Compound & Space group & System & Theory & Remark & Result \\
\hline
tetragonal SnBaTl$_2$Te$_4$ & I$\bar{4}$2d & - & r2SCAN+rVV10 & - & magnetic moment 0.00 μB/atom \\
RbAuO2 & Cmcm & at 300 K & DFT-r2SCAN & - & median speed (heat carriers along the worst direction) 0.90 km/s; median lifetime (heat carriers along the worst direction) 17 ps \\
rhombohedral ZrSc$_3$K$_3$S$_8$ & R$\bar{3}$m & - & DFT-r2SCAN & - & electron effective mass 0.90 m_e \\
GdAgOTe & P4/nmm & - & DFT-HSE06 & - & shear modulus (Hill average) 36.53 GPa; Young's modulus (Hill average) 93.90 GPa; elastic constant C11 140.4 GPa; elastic constant C12 52.06 GPa; elastic constant C13 45.30 GPa; elastic constant C33 100.3 GPa \\
tetragonal Au$_4$AgPd$_5$ & P4/mmm & - & DFT-r2SCAN & - & interband ε2 (3 eV) 12; interband ε2 (5 eV) 4.9 \\
monoclinic VTiO$_4$ & Cm & at 600 kelvin & r2SCAN+U & - & cubic forces at classical thermal displacements percent of harmonic 20; four phonon percent of heat carrying phonons scattering 12; tunnelling percent of conductivity 13 \\
Mg2CoIrGe2 & Ibam & - & DFT-r2SCAN & - & plasma frequency 3.06 eV; rms Fermi velocity 3.64 ×10⁵ m/s; resistivity times mean free path 20.6 ×10⁻¹⁶ Ω m²; lowest plasma frequency 2.68 eV; highest plasma frequency 3.49 eV; resistivity times mean free path along best axis 15.8 ×10⁻¹⁶ Ω m² \\
MnFe3B4 & Pmm2 & - & DFT-r2SCAN & - & log moment slope with log volume 1.40; hydrostatic bulk modulus 235 GPa \\
monoclinic AlNaSe$_2$ & C2/c & (001)-plane biaxial strain: -1.6% & DFT-HSE06 & - & lattice constant a 8.622 Å; lattice constant b 9.204 Å; lattice constant c 6.245 Å; density 3.450 g/cm³; mean distance to the nearest neighbour 2.538 Å; shortest distance from Al to its first shell of neighbours 2.397 Å \\
Sc3OsZn2 & Cmmm & 189Os Mössbauer spectrum & DFT-r2SCAN & - & isomer shift against a source of ¹⁸⁹Ir (Os) -1.34 mm/s \\
tetragonal TaP & I4$_1$md & molybdenum substitutional on tantalum (Mo$_{\mathrm{Ta}}$), 1 of 18 replaced & DFT-r2SCAN & doubtful: the k-mesh, or the interpolation on it, may be too coarse & lattice constant c 11.40 Å \\
alpha-Cu$_2$As$_2$O$_7$ & - & - & DFT-r2SCAN & - & elastic constant (C11) 66.9 GPa; elastic constant (C12) 40.1 GPa; elastic constant (C13) 52.5 GPa; elastic constant (C22) 210 GPa; elastic constant (C23) 101 GPa; elastic constant (C33) 177 GPa \\